First-principles data

compound  symmetry  functional  Wulff-averaged surface energy from slabs optimized by a machine learning interatomic potential without DFT relaxation [J m-2]  relative area of the predominant {hkl} family on the equilibrium crystal shape (ECS), from MLIP-optimized slabs without DFT reoptimization [%]  flatness of the equilibrium crystal shape from slabs relaxed with a machine-learning potential rather than DFT  equilibrium crystal shape (ECS) elongation from MLFF-relaxed slabs without DFT relaxation  ECS sphericity from MLFF-relaxed slabs without DFT relaxation
O7Si4Te  P-62c  a learned potential, on slabs that it relaxed and DFT didn't  0.81  77  1  2.51  0.83
MgSi8As10  C2/m  a learned potential, on slabs that it relaxed and DFT didn't  0.43  34  1.76  2.38  0.74
Hf3TeSe  I4mm  a learned potential, on slabs that it relaxed and DFT didn't  0.59  71  4.88  1  0.62
Rb2NaFeF6  Fm-3m  a learned potential, on slabs that it relaxed and DFT didn't  0.54  48  1  1  0.97